DFT (r2SCAN) run on RbNdS2 (rubidium neodymium sulfide) (R-3m, rhombohedral) (remark: 4f moments left out) finished: total magnetic moment = 0.00 μB/formula unit
hybrid DFT (HSE06) run on rock-salt GdN finished: total spin moment = 7.0 μB per formula unit